DFT-PBEsol predicts that TiWCS in #187 has a unit-cell volume (Z = 2) of 98.66 Å³ and a volume per atom of 12.33 Å³.
PBE+U gives PbFeO(BO₃) in #62 a conventional cell volume of 372.1 Å³, a number of formula units Z of 4 and a volume per atom of 13.29 Å³.